DFT results

| formula | symmetry | theory | incompressibility K [GPa] |
|---|---|---|---|
| BaMo<sub>6</sub>S<sub>8</sub> | No. 148 | r2SCAN | 60.1 |